PBE gives PtLa (space group Cmcm) a volume of the conventional unit cell of 203.0 Å³ and a number of atoms in the cell of 8. SevenNet-0 (machine-learned potential) predicts that GaCsSe3 (space group P21/c) has a unit-cell volume of 708.3 Å³ and a number of atoms in the cell of 20. r2SCAN predicts that CdSrLi2N2 (space group R-3m) has a unit cell volume (hexagonal axes, 18 atoms) of 267.5 Å³ and a volume per atom of 14.86 Å³. PBEsol predicts that Sn4Ga2S (space group C2/m) has a unit cell volume of 324.4 Å³ and a number of atoms in the cell of 14.